We ran r2SCAN+U+rVV10 shifted to the HSE06 gap on LiFeBr4 (I-4) and found that its static index of refraction (electronic only) is 1.90, its high-frequency dielectric constant ε_∞ is 3.60, its n(589 nm) is 2.01, its birefringence Δn at long wavelengths is 0.006, its optical birefringence at 589 nm is 0.010 and its reciprocal dispersive power is 8.3.
When FePt2Hg (P4/mmm) (on the lattice of FePt2Zn) is calculated with PBEsol+SOC, the magnetic moment is 0.84 μB/atom.
We ran HSE06+D3(BJ) on Pt2PdSe6 (P-31m) (+2.25% shear strain between [11-20] and [1-100]) and found that its DOS within ~0.2 eV of E_F is 0.175 states/eV per atom, its strain energy per atom is 2.186 meV atom⁻¹ and its shear stress τ is 1.625 GPa.
We ran DFT (r2SCAN) on ZrAs2O7 (P21/c) and found that its volume per atom is 16.0 Å^3/atom.
We ran AMSET, without screening, in r2SCAN with spin-orbit coupling on TiFeCoAl (F-43m) (temperature: 300, carriers: electrons, doping: 19) and found that its n-type carrier mobility at 300 K computed with AMSET is 184 cm2/V·s, its AMSET thermopower at n = 10¹⁹ cm⁻³ and T = 300 K is -469 μV K⁻¹ and its maximum n-type power factor at 300 K (AMSET) is 144.2 μW/(cm K²).
When Ti2I3Br (Pmn21) is calculated with r2SCAN+U+rVV10, the volume per atom is 33.0 Å^3/atom.
When SrPt5Au7 (Imm2) is calculated with DFT (r2SCAN), the principal component of the electric field gradient at the strontium site is 1.45 ×10²¹ V/m², the (V_xx − V_yy)/V_zz at the Sr site is 0.12, the magnitude of C_Q(Sr) is 10.7 MHz and the highest Sr NQR frequency is 1.78 MHz.
When Tl2CoCr2Se6 (C2/m) is calculated with DFT (r2SCAN), the (ρλ)_max (worst transport axis) is 65.3 ×10⁻¹⁶ Ω m² and the charge-current spin polarization P_j is 31 %.